Computed values

EuCd2P2 (P-3m1) was studied in BLYP, where its conventional cell volume equals 125.5 Å³ and its number of atoms in the cell equals 5.
Within DFT-r2SCAN, CdAg₂Cs₃F₉ (P3̄m1) is found to have a volume of the unit cell (Z = 1) of 263.6 Å³ and a volume per atom of 17.57 Å³.
Within HSE12s, PdLuP (Amm2) is found to have a unit-cell volume of 108.6 Å³, a number of atoms in the cell of 6 and a volume per atom of 18.10 Å³.
Within SOGGA11, SnZr₅ (Cmmm) is found to have a cell volume of 278.5 Å³ and a number of formula units Z of 2.
cadmium antimonide (CdSb) (Pbca) was studied in WC, where its cell volume (Z = 8) equals 457.9 Å³.
ScKTeSe (P1) was studied in DFT-r2SCAN, where its unit cell volume (12 atoms) equals 352.4 Å³.
BeZr₂Si (P2₁/m) was studied in DFT-r2SCAN, where its conventional cell volume equals 136.3 Å³ and its number of formula units Z equals 2.
Within LAK, CuNi₂Zr (I4/mmm) is found to have a conventional cell volume (8 atoms) of 112.0 Å³.